First-principles data

crystal, symmetry, system, theory, remark, result
Hf10FeSnSb4, I422, -, DFT-r2SCAN, -, d_NN(Fe–Sn) 2.79 Å; Hf–Hf nearest-neighbor distance 2.79 Å; d_NN(Hf–Fe) 2.85 Å; d_NN(Hf–Sb) 2.90 Å
rhombohedral ordered Na0.5K0.5Cl, R-3m, -, PET-OMAD-S (machine-learned potential), -, mean atomic volume 26.0 Å³ per atom
monoclinic Sc2Te3, P21/m, -, r2SCAN+rVV10 shifted to the HSE06 gap, -, refractive index at 589 nm in a direction 17° from the a axis 3.71; refractive index for 589 nm light polarised parallel to the b-axis 3.85; n(589 nm) at 30° from c 3.83
Sc2WNi9, P4/mmm, -, DFT-r2SCAN, -, real part of the dielectric function at 633 nm 8.4; imaginary part of the dielectric function at 633 nm 38
tetragonal Mg2HfSn, P4/mmm, -, DFT-r2SCAN, -, Hf 5d PDOS per atom integrated over occupied states 3.7; centroid of the occupied Hf 5d PDOS (E_F = 0) -1.97 eV; Sn 5s PDOS per atom integrated over occupied states 1.5; centroid of the occupied Sn 5s PDOS (E_F = 0) -8.33 eV; Sn 5p PDOS per atom integrated over occupied states 3.6; centroid of the occupied Sn 5p PDOS (E_F = 0) -3.38 eV
monoclinic Ta4Nb2C5, C2/m, -, "r2SCAN, harmonic", -, "upper limit of the r2SCAN phonon spectrum 696 1/cm; DFT (r2SCAN) frequency of the lowest-lying period-doubling lattice mode (imaginary taken as negative) 97 1/cm; ω_upper/ω_lower of the lowest phonon gap (r2SCAN, 1 if none) 2.15; r2SCAN harmonic volumetric specific heat at 298 K 2.55 MJ/(m³·K)"
monoclinic CaYb(CN2)I2, Cm, -, r2SCAN shifted to the HSE06 gap + spin-orbit coupling, -, "calculated absorption onset relative to the band gap 0.04 eV; optical absorption edge at 10 μm⁻¹ (direct transitions only) 2.86 eV; linear absorption coefficient (direct transitions, 589 nm) 0.00 per μm; limiting efficiency of a 0.5-micrometre-thick solar cell based on the direct absorption spectrum 9.6 %"
tetragonal Y2PdAu3Ge4, P-4m2, -, DFT-r2SCAN, -, EFG V_zz (Y) 2.86 ×10²¹ V/m²; EFG asymmetry (Y) 0.17; EFG asymmetry (Pd) 0.00
Sr(NO3)2, Pa-3, "Er on Sr's site, in equilibrium with the phases into which the crystal would decompose", r2SCAN with HSE06 band edges, further charges may be stable, ΔH_f (E_F = E_VBM + E_g/2) 3.03 eV
monoclinic ScSe2, C2/m, "N_Se center, site 4i at 0.19 0 0.72, in the growth that favours it most", r2SCAN with HSE06 band edges, further charges may be stable, energy of formation for net charge -1 with the electron chemical potential at the VBM 2.76 eV
ordered Hf0.5Zr0.5O2, Pc, "Al_Zr–Ga_Hf, an ordered alloy", DFT-r2SCAN, -, metastable transition level ε(2-/1-) measured from the VBM 0.40 eV
AlN, -, O_N–S_N, DFT-HSE06, at or just beyond a band edge in HSE06, acceptor ionization energy (1-/0) 5.76 eV; transition level ε(1-/0) measured down from the CBM -0.16 eV
tetragonal Co2PdPt3, P4/mmm, -, DFT-r2SCAN, -, Bader partial charge averaged over Co sites 0.62 e; Bader partial charge averaged over Pd sites 0.07 e; Bader partial charge averaged over Pt sites -0.43 e
LiCmPo2, R-3m, -, r2SCAN+rVV10, -, energy separation to the next valence band of the same spin 0.00 eV
SiC2N4(111) covered by Rb2O(111), -, -, r2SCAN+rVV10 with HSE06 band edges, -, valence band offset ΔE_v (positive if lower in SiC2N4) 1.93 eV; conduction band offset ΔE_c (positive if lower in SiC2N4) -0.89 eV
CaAl2Se4, R-3m, -, DFT-r2SCAN, -, modulus of rigidity 15 GPa; elastic modulus 37 GPa
tetragonal NbIn2, P4/mmm, -, DFT-r2SCAN, -, mean imaginary dielectric constant ε₂ due to interband transitions at wavelengths of 800 to 2500 nm 26
trigonal NaFe3Zr2O9, P-3c1, -, DFT-r2SCAN, -, magnetization allowing for noncollinear spins 0.00 T; net magnetization per magnetic atom after relaxation of the spin directions 0.00 μB
ZnSc3AsTe4, P1, -, r2SCANh, -, calculated E_g 2.33 eV
rhombohedral CrV3Se8, R-3m, -, r2SCAN+rVV10, -, Cr 3d projected DOS at the Fermi level (states/eV per Cr atom) 0.43; V 3d projected DOS at the Fermi level (states/eV per V atom) 1.28; Se 4p projected DOS at the Fermi level (states/eV per Se atom) 0.28
trigonal Hf4TiSSe9, P3m1, -, r2SCAN+D3(BJ), doubtful: the gap is so narrow that the bands may be inverted, electron effective mass m* 0.37 m₀
rhombohedral Na2Hf(BO3)2, R-3, -, r2SCAN shifted to the HSE06 gap, -, "optical absorption edge at 1 μm⁻¹ (direct transitions only) 7.16 eV; calculated absorption onset relative to the band gap 0.51 eV; optical absorption edge at 10 μm⁻¹ (direct transitions only) 7.45 eV; linear absorption coefficient (direct transitions, 589 nm) 0.00 per μm; limiting efficiency of a 0.5-micrometre-thick solar cell based on the direct absorption spectrum 0.0 %"
monoclinic Ba2RhAg2, C2/m, -, DFT-r2SCAN, -, calculated E_g 0.00 eV
Y2AsTe, R-3m, -, optB88-vdW, -, E_f -1.59 eV/atom
trigonal Mg3Bi2, -, hole trapped by its own lattice distortion, r2SCAN+rVV10, no self-trapped carrier was found, energy gain upon self-trapping 0.00 eV
NiV2Se4S2, C2/m, -, r2SCAN+rVV10, -, C44 18.1 GPa; C55 17.1 GPa; C66 11.0 GPa; C15 1.8 GPa; C25 4.4 GPa; C35 20.2 GPa
rhombohedral AgCSO3F3, R-3, p-type carriers, r2SCAN + spin-orbit coupling, -, "Seebeck coefficient (1e+18 cm⁻³ doping, 300 K) 686 uV/K; Seebeck coefficient (1e+19 cm⁻³ doping, 300 K) 488 uV/K; Seebeck coefficient (1e+20 cm⁻³ doping, 300 K) 290 uV/K; Seebeck coefficient (1e+21 cm⁻³ doping, 300 K) 102 uV/K"
orthorhombic MgScVS4, Imma, -, DFT-r2SCAN, -, C11 120 GPa; C12 48.1 GPa; C13 66.4 GPa; C22 131 GPa; C23 67.0 GPa; C33 97.8 GPa
LaIr2 on SiGe(110), -, -, DFT-r2SCAN, -, specific interfacial energy -0.22 J m-2
monoclinic Na2HoPuTe4, P2/m, -, r2SCAN+rVV10 shifted to the HSE06 gap, -, static index of refraction (electronic only) 2.57; ε_∞ 6.63; refractive index at 589 nm 2.82; optical birefringence (λ → ∞) 0.220; 589 nm birefringence 0.300; optical absorption edge at 1 μm⁻¹ (direct transitions only) 1.83 eV
hexagonal Ti2InN, P63/mmc, +1.5% biaxial strain in the (0001) plane, MS-PBEl, -, mean atomic volume 14.7 Å³ per atom
orthorhombic Rb2TiSeS2, Cmcm, -, r2SCAN+rVV10, -, Rb 4p PDOS per atom integrated over occupied states 6.0; mean energy of the filled rubidium 4p states measured from the valence band edge -10.55 eV; Ti 3d PDOS per atom integrated over occupied states 2.6; Se 4p PDOS per atom integrated over occupied states 4.9; mean energy of the filled selenium 4p states measured from the valence band edge -1.32 eV; S 3p PDOS per atom integrated over occupied states 4.9